Crystal  Symmetry  Theory  Result
CuNiPt6  C2/m  DFT-r2SCAN  cell volume (16 atoms) 230.7 Å³
Al4AsBi3  P-43m  DFT-PBEsol  cell volume 235.7 Å³; number of atoms in the cell 8; volume per atom 29.46 Å³
F3Na2Rb  Immm  DFT-r2SCAN  cell volume 192.0 Å³; number of formula units Z 2
O4PbSi  Cmmm  PET-OMAD-S (machine-learned potential)  cell volume (12 atoms) 130.1 Å³
Co2ZnSn  P4/mmm  DFT-r2SCAN  cell volume 53.84 Å³; number of atoms in the cell 4; volume per atom 13.46 Å³
NaCl-type FLi  -  r²SCAN+D3(BJ)  cell volume (8 atoms) 63.24 Å³; volume per atom 7.905 Å³
Al4CuPt  P4/mmm  DFT-r2SCAN  cell volume 98.94 Å³; number of atoms in the cell 6
C10H8Br2Cl2N2Pt  P-1  HSE06+D3(BJ)  cell volume (25 atoms) 321.4 Å³
GeSSnTe  C2/m  DFT-PBEsol  cell volume 393.8 Å³; number of formula units Z 4; volume per atom 24.61 Å³
B3Mn7Y2  P6/mmm  DFT-r2SCAN  cell volume 318.2 Å³; number of atoms in the cell 24; volume per atom 13.26 Å³
Cu6S8SnTe  F-43m  DFT-r2SCAN  cell volume (Z = 4) 1238 Å³
HfO2  P42/nmc  DFT (LDA)  cell volume (6 atoms) 63.38 Å³; volume per atom 10.56 Å³